kusachiite (Bi$_{2}$CuO$_{4}$) was studied in r²SCAN+U, where its volume of the unit cell (28 atoms) equals 423.1 Å³ and its volume per atom equals 15.11 Å³.
Zr$_{3}$ICl$_{2}$ in #12 was studied in optB86b-vdW, where its volume of the unit cell (24 atoms) equals 603.1 Å³ and its volume per atom equals 25.13 Å³.